We ran r²SCAN on double perovskite OsScCa2O6 and found that its total magnetic moment is 0.00 μB per formula unit.
We ran r²SCAN on TmPtIn (P-62m) (remark: 4f moments left out) and found that its total magnetic moment is 0.00 μB per formula unit.
When half-Heusler CoHfSb is calculated with PBE, the total magnetic moment is 0.00 μB per formula unit.
We ran rev-vdW-DF2 on yttrium oxide bromide (P4/nmm) and found that its total magnetic moment is 0.00 μB per formula unit.